Calculations on Au(001) on RuO2(110) (rutile structure) with r²SCAN+rVV10 yield a work of interfacial separation per unit area of 1.39 J m-2, a Wad (capped at 2γ_metal) of 1.39 J m-2, a contact angle of 90 degrees and an interfacial spacing d of 1.60 angstrom. Calculations on Cd3Sn2SeTe4 (space group R3m, rhombohedral) with PET-OMat-S (machine-learned potential) (remark: doubtful: the cell's symmetry or starting geometry may have kept it from a lower structure) yield a ΔEf of -0.3 eV atom⁻¹. With DFT (r2SCAN), we obtain for YRuAsO (space group P4/nmm, tetragonal) an ωp of 2.80 eV, a Fermi velocity vF (rms) of 4.58 ×10⁵ m/s, a ρλ of 29.8 ×10⁻¹⁶ Ω m², a smallest principal plasma frequency of 0.40 eV, a ħω_p (max) of 3.41 eV and a best-axis ρλ of 20.0 ×10⁻¹⁶ Ω m². Calculations on a-Zn0.66In0.34O1.17 with r²SCAN+rVV10 (remark: a learned potential made the glass) yield a Cahill–Pohl κ_min at 300 K of 0.89 W/mK, a Cahill–Pohl κ_min in the high-temperature limit of 0.99 W/mK, a vL of 4.91 km s⁻¹ and a shear wave velocity of 2.40 km s⁻¹. Calculations on GeSiO4 (space group P3121, trigonal) with DFT (r2SCAN) yield an average phonon frequency of the Ge atoms of 307 cm^-1, an average phonon frequency of the Si atoms of 595 cm^-1 and an average phonon frequency of the O atoms of 521 cm^-1. Calculations on a Li dopant on a Zn site in wurtzstannite copper zinc tin sulphide with hybrid DFT (HSE06) yield a (0/-) charge transition level above the VBM of 0.07 eV and a (0/-) charge transition level below the CBM of 1.15 eV. With DFT (LDA), we obtain for RbZrBr3 (space group P63/mmc, hexagonal) a V/N of 29 Å³/atom. With DFT (r2SCAN), we obtain for the (131) face of Ba2YAlTe5 (space group Cmc21, orthorhombic) a surface energy per unit area of 0.5 J m-2. Calculations on MnRhGa (space group P63/mmc) with DFT (r2SCAN) yield a shortest Rh–Ga bond length of 2.47 angstrom and a nearest-neighbour Mn–Mn distance of 2.67 angstrom. With r²SCAN+rVV10, we obtain for C2H3O7PU (space group P21/c, monoclinic) a per-atom electron population of the occupied U(6d) states of 1.7, a mean energy of the filled uranium 6d states measured from the valence band edge of -3.40 eV, a per-atom electron population of the occupied U(5f) states of 2.6, a mean energy of the filled uranium 5f states measured from the valence band edge of -1.65 eV, a per-atom electron population of the occupied H(1s) states of 0.5 and a mean energy of the filled hydrogen 1s states measured from the valence band edge of -5.07 eV. With DFT (r2SCAN), we obtain for SrCoIrB2 (space group I-4m2, tetragonal) a bulk elastic modulus of 106 GPa. Calculations on valence-band holes in BiSb3S6 (space group P21/m, monoclinic) with HSE06 + SOC yield a peak relaxation-time-normalized power factor at 300 K of 7.2 ×10¹⁰ W/(m K² s), a peak relaxation-time-normalized power factor at 600 K of 12 ×10¹⁰ W/(m K² s) and a peak relaxation-time-normalized power factor at 900 K of 16 ×10¹⁰ W/(m K² s). Calculations on conduction-band electrons in Ga4SbAs3 (space group P-43m, cubic) with r²SCAN + SOC (remark: The undoped crystal's own electrons and holes change the coefficient by 10 μV/K or more up to 10¹⁸ per cm³ at 900 K, and the second set's often at heavier doping and lower temperature too. Those values hang on the gap, and on giving electrons and holes the same relaxation time. r2SCAN usually makes a gap too narrow. HSE06 gives these bands a gap of 0.69 eV) yield a Seebeck coefficient at 300 K and a carrier concentration of 1e+18 cm⁻³ of -122 μV K⁻¹ and a Seebeck coefficient at 300 K and a carrier concentration of 1e+19 cm⁻³ of -45 μV K⁻¹. Calculations on BaBe2(BO3)2 (space group Fddd, orthorhombic) (at a temperature of 300 K) with DFT (r2SCAN) yield a phonon thermal conductivity along the a axis of 3.7 W/mK, a lattice thermal conductivity along the b axis of 3.0 W/mK and a c-axis phonon thermal conductivity kph of 6.2 W/mK. With DFT (LDA), we obtain for CaCuO2 (space group Cmcm, orthorhombic) (remark: doubtful: the k-points may have missed a band edge, or a crossing of bands) a near-Fermi-level density of states (DOS, window half-width ≈ 0.4 eV) of 0.173 states/eV per atom. Calculations on Ti2Cu2Au (space group P4/mbm, tetragonal) with DFT (r2SCAN) yield a mean Bader atomic volume of titanium of 10.3 Å3, a mean Bader atomic volume of copper of 15.2 Å3 and a mean Bader atomic volume of gold of 22.7 Å3. Calculations on C40 CrSi2 (space group P6222) (at 5 GPa) with PBEsol+DMFT yield a maximum PM-phase persistent d-shell moment of 0.051 Bohr magnetons and a largest instantaneous d-shell moment m_inst of 1.796 Bohr magnetons. Calculations on Li2AgSn (space group F-43m, cubic) with hybrid DFT (HSE06) (remark: without LO-TO splitting) yield a highest optical phonon frequency at Γ of 334 cm^-1. Calculations on a-Sn0.58Ge0.28In0.14O1.93 with r²SCAN+rVV10 (remark: a learned potential made the glass; this method failed its lab check; its conductivities tend to be low) yield an Allen–Feldman thermal conductivity κAF at T = 100 K of 0.399 W/mK, an Allen–Feldman thermal conductivity κAF at T = 150 K of 0.527 W/mK, an Allen–Feldman thermal conductivity κAF at T = 200 K of 0.614 W/mK, an Allen–Feldman thermal conductivity κAF at T = 250 K of 0.676 W/mK, an Allen–Feldman thermal conductivity κAF at T = 400 K of 0.773 W/mK and an Allen–Feldman thermal conductivity κAF at T = 500 K of 0.803 W/mK. With SevenNet-l3i5 (machine-learned potential), we obtain for MnIrPt6 (space group I4/mmm, tetragonal) a V/N of 15 Å³/atom. With r²SCAN shifted to the HSE06 gap + SOC, we obtain for Pb2Bi2S5 (space group P-3m1, trigonal) an ordinary-ray index of refraction at a wavelength of 589 nm of 4.91 and a n (E ∥ c, λ = 589 nm) of 4.74. Calculations on BaSi2O5 (space group Pnma) with HSE06+D3 yield a calculated VBM–CBM gap of 6.7 eV. Calculations on Nb8Re (space group I4/mmm, tetragonal) with MACE-MPA-0 (machine-learned potential) yield a Voigt–Reuss–Hill shear modulus of 29.14 GPa, a Young's modulus E in the Hill approximation of 83.38 GPa, an elastic constant C11 of 326.4 GPa, an elastic constant C12 of 139.2 GPa, an elastic constant C13 of 138.2 GPa and an elastic constant C33 of 321.5 GPa. Calculations on X2-yttrium oxyorthosilicate (space group C2/c, monoclinic) with DFT (r2SCAN) yield a D_calc of 4.43 g cm⁻³, an energy above the convex hull of competing phases of -36 meV atom⁻¹ and a cohesive energy Ec of 7.04 eV atom⁻¹. Measurements on it find a density of 4.44 g/cm³ (single crystal, X-ray density, X-ray diffraction). Calculations on the (114) surface of LiMg4Zn2AlO8 (space group I4/mmm) with r²SCAN+rVV10 yield a surface energy per unit area of 1.8 J m-2. Calculations on HfZrFeRh (space group F-43m, cubic) with DFT (r2SCAN) yield a Hf atomic magnetic moment μ(Hf) of -0.24 Bohr magnetons, a Zr atomic magnetic moment μ(Zr) of -0.26 Bohr magnetons, a Fe atomic magnetic moment μ(Fe) of 1.80 Bohr magnetons and a Rh atomic magnetic moment μ(Rh) of 0.30 Bohr magnetons. With r²SCAN+rVV10, we obtain for Fe (110) in contact with rock salt-type TaN (110) an interfacial spacing d of 1.85 angstrom. Calculations on LiCd2AlTe4 (space group I-4, tetragonal) with r²SCAN+rVV10 yield a V/N of 32 Å³/atom. Calculations on Mo (110) in contact with Mg2SiO4 (100) with r²SCAN+rVV10 with HSE06 band edges yield a ΦBn of 2.77 eV. Calculations on GaAlP2 (space group P-4m2, tetragonal) with hybrid DFT (HSE06) yield a V/N of 20 Å³/atom. Calculations on Ruddlesden-Popper Sr3Fe2O6 with DFT (r2SCAN) yield a ΔEf of -2.5 eV atom⁻¹. Experimentally, it has a formation enthalpy of -684.6 kcal/mol, or -2.699 eV/atom (298 K). With DFT (r2SCAN), we obtain for Hf2MoIr (space group Fm-3m, cubic) a G of 88.3 GPa, a Young's modulus of 231 GPa, a Poisson's ratio of 0.31, a D_calc of 15.3 g cm⁻³, a B of 201 GPa and a universal elastic anisotropy (AU) of 0.16.